Calculated properties

Li₃Se₂TaTe₂ (Cmm2) (+1.5% uniaxial strain along [010]) was studied in PBEsol, where its ε(0) equals 4.8.

CdMgO₃Zn (P3̄m1) (-2% uniaxial strain along [0001]) was studied in PBEsol (remark: doubtful), where its ε(0) equals 18.3.

As measured, Ge (Fd-3m) has a static permittivity of 16 (n-type). germanium was studied in r2SCAN+rVV10, where its ε(0) equals 17.0.

Ba2SrO3 (Immm) was studied in PBEsol, where its ε(0) equals 57.8.